Calculated properties

compound, space group, functional, result
Na2CoGeO4, Pc, DFT (r2SCAN), conventional cell volume 212.5 Å³; number of atoms in the cell 16
K3ClI2, P-3m1, hybrid DFT (HSE06), unit-cell volume (6 atoms) 244.3 Å³
orthorhombic Ir13Fe3, Amm2, DFT-PBEsol, unit-cell volume (32 atoms) 433.1 Å³
monoclinic Pb2Mg2S2TeSe, Pm, hybrid DFT (HSE06), cell volume 253.1 Å³; number of formula units Z 1
orthorhombic IrRu3, Pmm2, PET-MAD-S 1.6 (machine-learned potential), unit cell volume (Z = 1) 54.85 Å³; volume per atom 13.71 Å³
cubic CoU, Pm-3m, DFT (r2SCAN), cell volume V (2 atoms) 36.06 Å³
hexagonal Ir2Ti3Si3, P-62m, PET-OMAD-S (machine-learned potential), unit cell volume 119.5 Å³; number of atoms in the cell 8; volume per atom 14.93 Å³
rock-salt InN, Fm-3m, DFT (r2SCAN), unit cell volume 101.3 Å³; number of formula units Z 4